Computed values

formula	space group	theory	result
Ba2LaCu2NbO8	I4/mcm	r2SCAN+U	quadrupole coupling size (La) 43.9 MHz; highest NQR line (La) 9.40 MHz; field gradient Vzz (Cu) -12.4 ×10²¹ V/m²; field gradient's asymmetry (Cu) 0.00; quadrupole coupling size (Cu) 66.1 MHz; highest NQR line (Cu) 33.1 MHz
SrCaCdBiAs	Cmc21	r2SCAN+rVV10	quadrupole coupling size (Bi) 389 MHz; highest NQR line (Bi) 64.5 MHz; field gradient Vzz (As) 10.8 ×10²¹ V/m²; field gradient's asymmetry (As) 0.34; quadrupole coupling size (As) 81.3 MHz; highest NQR line (As) 41.4 MHz
Ta3GaB2	P63/mmc	r²SCAN	quadrupole coupling size (B) 0.213 MHz; highest NQR line (B) 0.106 MHz
LuSCl	Pmmn	r2SCAN+rVV10	quadrupole coupling size (S) 1.91 MHz; highest NQR line (S) 1.01 MHz; field gradient Vzz (Cl) -4.45 ×10²¹ V/m²; field gradient's asymmetry (Cl) 0.59; quadrupole coupling size (Cl) 8.79 MHz; highest NQR line (Cl) 4.65 MHz
CsRb2InBi2	Ibam	r2SCAN+rVV10	quadrupole coupling size (Rb) 16.1 MHz; highest NQR line (Rb) 8.37 MHz; field gradient Vzz (In) -0.72 ×10²¹ V/m²; field gradient's asymmetry (In) 0.04; quadrupole coupling size (In) 13.5 MHz; highest NQR line (In) 2.25 MHz
Ba2Ca4Bi3F2	I4/mmm	r2SCAN+rVV10	quadrupole coupling size (Ca) 1.82 MHz; highest NQR line (Ca) 0.388 MHz; field gradient Vzz (F) -2.94 ×10²¹ V/m²; field gradient's asymmetry (F) 0.00
Tm2Ni2In	Cmmm	r²SCAN	quadrupole coupling size (In) 260 MHz; highest NQR line (In) 43.1 MHz
C10H9IO2S	P-1	r2SCAN+rVV10	quadrupole coupling size (I) 1840 MHz; highest NQR line (I) 552 MHz
ZnBeSe2	R3m	r²SCAN	quadrupole coupling size (Be) 0.084 MHz; highest NQR line (Be) 0.042 MHz
CoGaSn2Te	P4/mmm	r²SCAN	quadrupole coupling size (Ga) 104 MHz; highest NQR line (Ga) 52.0 MHz; field gradient Vzz (Sn) -51.0 ×10²¹ V/m²; field gradient's asymmetry (Sn) 0.08; field gradient Vzz (Te) 7.86 ×10²¹ V/m²; field gradient's asymmetry (Te) 0.00
Sc2Zr3Ni2	C2/m	r²SCAN	quadrupole coupling size (Ni) 24.2 MHz; highest NQR line (Ni) 12.5 MHz
Zr6TiSb2	P-62m	r²SCAN	quadrupole coupling size (Sb) 38.4 MHz; highest NQR line (Sb) 11.5 MHz
CsCeScS5	Cmcm	r2SCAN+rVV10	quadrupole coupling size (Sc) 6.65 MHz; highest NQR line (Sc) 1.40 MHz
C12H28Cl2CuN4O10	P-1	r2SCAN+rVV10	quadrupole coupling size (Cl) 1.02 MHz; highest NQR line (Cl) 0.526 MHz
Nd2ONBr	P3m1	r²SCAN	quadrupole coupling size (N) 0.445 MHz; highest NQR line (N) 0.334 MHz; field gradient Vzz (Br) 7.30 ×10²¹ V/m²; field gradient's asymmetry (Br) 0.00; quadrupole coupling size (Br) 54.5 MHz; highest NQR line (Br) 27.3 MHz
V6GaSb	Pm-3	r²SCAN	quadrupole coupling size (Ga) 0.852 MHz; highest NQR line (Ga) 0.432 MHz; field gradient Vzz (Sb) 0.54 ×10²¹ V/m²; field gradient's asymmetry (Sb) 0.27; quadrupole coupling size (Sb) 7.12 MHz; highest NQR line (Sb) 2.11 MHz
CsRb2SrCl5	Immm	r2SCAN+rVV10	quadrupole coupling size (Rb) 10.7 MHz; highest NQR line (Rb) 5.44 MHz; field gradient Vzz (Sr) 1.99 ×10²¹ V/m²; field gradient's asymmetry (Sr) 0.31; quadrupole coupling size (Sr) 14.7 MHz; highest NQR line (Sr) 2.42 MHz
KSrScCl6	P-31c	r2SCAN+rVV10	quadrupole coupling size (Sr) 24.7 MHz; highest NQR line (Sr) 4.11 MHz; field gradient Vzz (Sc) -0.047 ×10²¹ V/m²; field gradient's asymmetry (Sc) 0.00; quadrupole coupling size (Sc) 0.251 MHz; highest NQR line (Sc) 0.054 MHz
CuScTe2	R3m	r2SCAN+rVV10	quadrupole coupling size (Sc) 8.39 MHz; highest NQR line (Sc) 1.80 MHz
LaCu2GaAl	P4/nmm	r²SCAN	quadrupole coupling size (Ga) 20.3 MHz; highest NQR line (Ga) 10.2 MHz; field gradient Vzz (Al) 0.32 ×10²¹ V/m²; field gradient's asymmetry (Al) 0.00; quadrupole coupling size (Al) 1.12 MHz; highest NQR line (Al) 0.336 MHz
Ca2Pd6Ge	C2/m	r²SCAN	quadrupole coupling size (Ge) 44.7 MHz; highest NQR line (Ge) 7.43 MHz
LaHfCu	P4/nmm	r²SCAN	quadrupole coupling size (Hf) 1374 MHz; highest NQR line (Hf) 294 MHz; field gradient Vzz (Cu) -3.12 ×10²¹ V/m²; field gradient's asymmetry (Cu) 0.00; quadrupole coupling size (Cu) 16.6 MHz; highest NQR line (Cu) 8.29 MHz
Na2LiTiF6	P21/c	r2SCAN+U	quadrupole coupling size (Li) 0.062 MHz; highest NQR line (Li) 0.032 MHz; field gradient Vzz (Ti) 7.91 ×10²¹ V/m²; field gradient's asymmetry (Ti) 0.20; quadrupole coupling size (Ti) 47.2 MHz; highest NQR line (Ti) 10.1 MHz
ZrNiGa5	P4/mmm	r²SCAN	quadrupole coupling size (Ni) 0.556 MHz; highest NQR line (Ni) 0.278 MHz